compound & symmetry & system & observed & method & remark & result \\
\hline
Y$_{3}$Ir$_{2}$Si$_{4}$ & No. 12 & - & - & r2SCAN & - & hull distance 39 meV/atom; cohesion energy 6.04 eV/atom; DOS(E$_{F}$) 0.40 per eV per atom; γ$_{band}$ 8.46 mJ/(mol K²); theoretical density 7.53 g cm⁻³; formation energy per atom including spin-orbit coupling -1.008 eV/atom \\
a-Mo-Cu-Al (36 at.% Cu and 22 at.% Al, balance Mo) & - & - & - & r2SCAN & a learned potential made the glass; the alloy has partly unmixed & S$_{vib}$(300 K) 3.75 k_B per atom; zero-point energy 35.5 meV/atom \\
brownmillerite Ca$_{2}$MnGaO$_{5}$ & No. 46 & - & - & r2SCAN+U & - & hull distance 0.0 meV/atom; DOS(E$_{F}$) 0.06 per eV per atom; γ$_{band}$ 1.35 mJ/(mol K²); theoretical density 4.29 g cm⁻³ \\
RhSi & No. 62 & - & - & r2SCAN & - & specific heat c at T = 300 K 0.343 J/g·K; electronic contribution to the heat capacity 0.4 J/(mol K) \\
Sr$_{2}$Pd$_{3}$Bi$_{4}$ & No. 139 & - & - & r2SCAN+rVV10 & - & hull distance 0.0 meV/atom; cohesion energy 3.71 eV/atom; DOS(E$_{F}$) 0.40 per eV per atom; γ$_{band}$ 8.55 mJ/(mol K²); theoretical density 9.30 g cm⁻³; formation energy per atom including spin-orbit coupling -0.629 eV/atom \\
Ti$_{4}$Ir$_{5}$In & No. 123 & - & - & r2SCAN & - & hull distance 107 meV/atom; cohesion energy 6.43 eV/atom; DOS(E$_{F}$) 1.01 per eV per atom; γ$_{band}$ 23.9 mJ/(mol K²); theoretical density 13.7 g cm⁻³; formation energy per atom including spin-orbit coupling -0.745 eV/atom \\
Mg$_{14}$CoBi & No. 187 & - & - & r2SCAN & - & hull distance 102 meV/atom; cohesion energy 1.88 eV/atom; DOS(E$_{F}$) 0.39 per eV per atom; γ$_{band}$ 14.7 mJ/(mol K²); theoretical density 2.88 g cm⁻³; formation energy per atom including spin-orbit coupling 0.056 eV/atom \\
Y12Cr5C15 & P-62m & - & - & r2SCAN & - & hull distance 0.0 meV/atom; cohesion energy 6.08 eV/atom; DOS(E$_{F}$) 0.21 per eV per atom; γ$_{band}$ 16.0 mJ/(mol K²); theoretical density 5.14 g cm⁻³ \\
Te & No. 5 & - & Te (A8, P3121): linear thermal expansion coefficient 16.8 10⁻⁶/K (313 K); Te (P3121): Grüneisen parameter 1.44 (from thermal expansion, bulk modulus and heat capacity); Te (hexagonal (trigonal symmetry), P3121): standard entropy 11.88 cal/(mol K) (298 K); Te (γ-Se type, P3121): heat capacity 25.6 J/(mol K) & PBEsol & - & linear CTE α$_{avg}$ (300 K) 14.37 ×10⁻⁶ K⁻¹; Gruneisen gamma at 300 K 1.128; isobaric heat capacity C$_{p}$ at T = 300 K 24.89 J/(mol K); entropy at 298.15 K 48.76 J/(mol K) \\
Ti$_{2}$Ta$_{4}$Nb & No. 2 & - & - & r2SCAN & - & hull distance 44 meV/atom; cohesion energy 6.77 eV/atom; DOS(E$_{F}$) 1.29 per eV per atom; γ$_{band}$ 21.28 mJ/(mol K²); theoretical density 12.17 g cm⁻³; formation energy per atom including spin-orbit coupling 0.035 eV/atom \\
PbY$_{2}$O$_{2}$ & No. 139 & - & - & a learned potential, harmonic, on a structure that the potential relaxed and DFT didn't & - & edge ratio ν$_{high}$/ν$_{low}$ of the lowest-lying vibrational band gap predicted by an ML potential (1 for a gapless spectrum) 1.28; E$_{ZP}$ (ML potential) 49.4 meV/atom; vibrational contribution to the entropy at T = 298 K (ML potential) 148.0 J/(mol K) \\
PdP$_{2}$O$_{6}$ & No. 53 & - & - & r2SCAN & - & molar heat capacity at constant volume at 50 K 22.5 J/(mol K); molar heat capacity at constant volume at 100 K 53.1 J/(mol K); molar heat capacity at constant volume at 200 K 104.4 J/(mol K); molar heat capacity at constant volume at 298 K 138.6 J/(mol K); molar heat capacity at constant volume at 600 K 189.9 J/(mol K); molar heat capacity at constant volume at 1000 K 209.7 J/(mol K) \\
La$_{2}$Cu$_{4}$ZnAl$_{3}$ & No. 115 & - & - & r2SCAN & - & hull distance 57 meV/atom; cohesion energy 3.92 eV/atom; DOS(E$_{F}$) 0.72 per eV per atom; γ$_{band}$ 17.0 mJ/(mol K²); theoretical density 6.05 g cm⁻³ \\
CaZn$_{2}$Al$_{6}$ & No. 123 & - & - & r2SCAN & - & hull distance 44 meV/atom; cohesion energy 3.10 eV/atom; DOS(E$_{F}$) 0.40 per eV per atom; γ$_{band}$ 8.55 mJ/(mol K²); theoretical density 3.47 g cm⁻³ \\
V$_{5}$MnFe$_{4}$ & No. 123 & ε$_{biax}$ = +3% in the (001) plane & - & PBEsol+DMFT & - & Sommerfeld parameter γ 69.71 mJ/(mol K²) \\
ordered Mg$_{1.5}$Zn$_{0.5}$Pd$_{3}$ & No. 11 & - & - & r2SCAN & - & hull distance 27 meV/atom; cohesion energy 3.73 eV/atom; DOS(E$_{F}$) 0.30 per eV per atom; γ$_{band}$ 3.55 mJ/(mol K²); theoretical density 8.52 g cm⁻³ \\
NiIrCu$_{14}$ & No. 38 & - & - & r2SCAN & - & hull distance 33 meV/atom; cohesion energy 4.11 eV/atom; DOS(E$_{F}$) 0.47 per eV per atom; γ$_{band}$ 17.8 mJ/(mol K²); theoretical density 10.2 g cm⁻³; formation energy per atom including spin-orbit coupling 0.028 eV/atom \\
WZ AlAs & - & - & AlAs (cubic, F-43m): standard entropy 60.2 J/(mol K) (298 K) & PBEsol & - & entropy at 298.15 K 55.86 J/(mol K) \\
Cs$_{2}$La$_{2}$CeS$_{6}$ & No. 12 & - & - & r2SCAN+rVV10 & - & molar heat capacity at constant volume at 50 K 99 J/(mol K); molar heat capacity at constant volume at 100 K 185 J/(mol K); molar heat capacity at constant volume at 200 K 244 J/(mol K); molar heat capacity at constant volume at 298 K 260 J/(mol K); molar heat capacity at constant volume at 600 K 271 J/(mol K); molar heat capacity at constant volume at 1000 K 273 J/(mol K) \\
In$_{6}$AsO$_{12}$ & No. 148 & - & - & r2SCAN & - & hull distance 85 meV/atom; cohesion energy 4.34 eV/atom; DOS(E$_{F}$) 0.47 per eV per atom; γ$_{band}$ 21.3 mJ/(mol K²); theoretical density 6.99 g cm⁻³ \\
Mg$_{2}$Ir$_{5}$SiB$_{2}$ & No. 127 & - & - & r2SCAN & - & hull distance 0.0 meV/atom; cohesion energy 6.26 eV/atom; DOS(E$_{F}$) 0.12 per eV per atom; γ$_{band}$ 2.7 mJ/(mol K²); theoretical density 13.95 g cm⁻³; formation energy per atom including spin-orbit coupling -0.628 eV/atom \\
Sr$_{2}$Ag$_{5}$Zn$_{12}$ & No. 166 & - & - & r2SCAN & - & hull distance 55 meV/atom; cohesion energy 2.03 eV/atom; DOS(E$_{F}$) 0.38 per eV per atom; γ$_{band}$ 16.9 mJ/(mol K²); theoretical density 7.42 g cm⁻³ \\
Pd$_{2}$ZnSi & No. 63 & - & - & r2SCAN & - & hull distance 39 meV/atom; cohesion energy 4.10 eV/atom; DOS(E$_{F}$) 0.23 per eV per atom; γ$_{band}$ 2.12 mJ/(mol K²); theoretical density 8.94 g cm⁻³ \\
TaSi$_{2}$C$_{3}$ & No. 156 & - & - & r2SCAN & - & lowest zone-center optical phonon frequency (negative if imaginary) 98.83 cm^-1; linear CTE α$_{avg}$ (300 K) 2.391 ×10⁻⁶ K⁻¹; Gruneisen gamma at 300 K 0.679; isobaric heat capacity C$_{p}$ at T = 300 K 96.30 J/(mol K); entropy at 298.15 K 83.58 J/(mol K) \\
CoNiPt & No. 107 & - & - & r2SCAN & - & hull distance 59 meV/atom; cohesion energy 5.08 eV/atom; DOS(E$_{F}$) 0.74 per eV per atom; γ$_{band}$ 5.28 mJ/(mol K²); theoretical density 13.93 g cm⁻³; formation energy per atom including spin-orbit coupling -0.057 eV/atom \\
Sm$_{2}$MnGa$_{6}$ & No. 225 & - & - & r2SCAN & - & vibrational entropy at 50 K 32.4 J/(mol K); vibrational entropy at 100 K 113.4 J/(mol K); vibrational entropy at 200 K 239.4 J/(mol K); vibrational entropy at 298 K 323.1 J/(mol K); vibrational entropy at 600 K 476.1 J/(mol K); vibrational entropy at 1000 K 590.4 J/(mol K) \\
CaMgRh2Ge2 & P-3m1 & - & - & r2SCAN & - & hull distance 38 meV/atom; cohesion energy 4.46 eV/atom; DOS(E$_{F}$) 0.52 per eV per atom; γ$_{band}$ 7.38 mJ/(mol K²); theoretical density 6.31 g cm⁻³ \\
V$_{2}$Ru$_{3}$ & No. 139 & - & - & PBEsol+DMFT & - & Sommerfeld parameter γ 11.590 mJ/(mol K²) \\
Tl$_{3}$Cu$_{2}$PaS$_{6}$ & No. 12 & - & - & r2SCAN+rVV10 & - & hull distance 55 meV/atom; cohesion energy 4.12 eV/atom; DOS(E$_{F}$) 0.07 per eV per atom; γ$_{band}$ 1.9 mJ/(mol K²); theoretical density 6.81 g cm⁻³; formation energy per atom including spin-orbit coupling -0.706 eV/atom \\
Ni$_{3}$Pt$_{2}$Ga$_{2}$ & No. 12 & - & - & r2SCAN & - & hull distance 114 meV/atom; cohesion energy 4.75 eV/atom; DOS(E$_{F}$) 0.62 per eV per atom; γ$_{band}$ 10.15 mJ/(mol K²); theoretical density 12.88 g cm⁻³; formation energy per atom including spin-orbit coupling -0.309 eV/atom \\
InAlTeO6 & P-31c & - & - & r2SCAN & - & molar heat capacity at constant volume at 50 K 15.3 J/(mol K); molar heat capacity at constant volume at 100 K 50.4 J/(mol K); molar heat capacity at constant volume at 200 K 114.3 J/(mol K); molar heat capacity at constant volume at 298 K 155.7 J/(mol K); molar heat capacity at constant volume at 600 K 202.5 J/(mol K); molar heat capacity at constant volume at 1000 K 216.0 J/(mol K) \\
PaOBrCl & No. 160 & - & - & r2SCAN+rVV10 & - & hull distance 14 meV/atom; cohesion energy 5.84 eV/atom; DOS(E$_{F}$) 0.07 per eV per atom; γ$_{band}$ 0.60 mJ/(mol K²); theoretical density 6.66 g cm⁻³; formation energy per atom including spin-orbit coupling -2.722 eV/atom \\